| Crystal | Space group | Case | Functional | Remark | net magnetization [Bohr magnetons per atom] |
|---|---|---|---|---|---|
| Rb2VI3F | Immm | - | PBEsol | - | 0.4 |
| CH7ClCuN2O6 | Pnma | - | r²SCAN+U+rVV10 | - | 0.0 |
| BaNp6F25 | R-3m | - | r²SCAN+U | - | 0.6 |
| Ba2Cu(PO4)2 | C2/m | - | r²SCAN+U | - | 0.0 |
| YScOsO6 | P-31c | - | r2SCAN | - | 0.2 |
| CoAg3 | Pm-3m | - | PBEsol | doubtful | 0.4 |
| Zr6CoNi | Amm2 | - | r2SCAN | - | 0.0 |
| Mg3Al2Si3O12 | Ia-3d | - | r2SCAN | - | 0.0 |
| La2FeAlO6 | I4/m | (001)-plane biaxial strain: -1.5% | PBEsol+U | not the ground state | 0.5 |
| MnFe2B4 | Immm | - | r2SCAN | - | 0.0 |
| CuMnP2S6 | C2 | - | r²SCAN+rVV10 | - | 0.0 |
| V3Mn2C4 | P-3m1 | - | r2SCAN | - | 0.5 |